Simulation summary

Within DFT (r2SCAN), NaGe3P3 (Pmc2_1) is found to have an α_e of 0.396, an E_b (electron polaron) of 11 meV, a m*_pol (electron) of 0.42 mₑ and a mean longitudinal optical phonon energy of 27 meV.
Sr3Ni (Cmcm) was studied in r²SCAN+rVV10, where its atomic volume equals 37.6 A^3/atom.